| compound | symmetry | method | result |
|---|---|---|---|
| orthorhombic Co1 P2 Rh4 Sr1 | Immm, No. 71 | DFT-r2SCAN | unit cell volume (Z = 2) 241.9 Å³; volume per atom 15.12 Å³ |
| 3R-YCuO2 | - | SCAN+rVV10 | unit-cell volume (hexagonal axes) 182.5 Å³; number of atoms in the cell 12; volume per atom 15.21 Å³ |
| rhombohedral BiBO3 (bismuth orthoborate) | R3, No. 146 | r2SCAN+rVV10 | cell volume (hexagonal axes, 15 atoms) 195.4 Å³ |
| monoclinic Ag2 Cs2 F9 | C2/m, No. 12 | r2SCAN+rVV10 | volume of the conventional unit cell (Z = 2) 471.6 Å³ |